Computed values

Compound & Space group & Functional & Result \\
\hline
C6H4Se4 & No. 14 & HSE06+D3 & cell volume V 901.4 Å³; number of atoms in the cell 56 \\
TaMoGe2Si2 & Amm2 & PBEsol & cell volume V 175.2 Å³; number of formula units Z 2 \\